[r2SCAN+rVV10] cubic Rb2KAsBr6 (No. 225): field gradient Vzz (Rb) = 0.00 ×10²¹ V/m², field gradient Vzz (K) = 0.00 ×10²¹ V/m², field gradient Vzz (As) = 0.00 ×10²¹ V/m², field gradient Vzz (Br) = 27.2 ×10²¹ V/m², field gradient's asymmetry (Br) = 0.00, quadrupole coupling size (Br) = 203 MHz
[DFT (r2SCAN)] tetragonal MnGe2 (No. 140): plasma frequency = 4.30 eV, rms Fermi velocity = 4.84 ×10⁵ m/s, resistivity times mean free path = 13.9 ×10⁻¹⁶ Ω m², lowest plasma frequency = 4.23 eV, highest plasma frequency = 4.33 eV, resistivity times mean free path along best axis = 13.6 ×10⁻¹⁶ Ω m²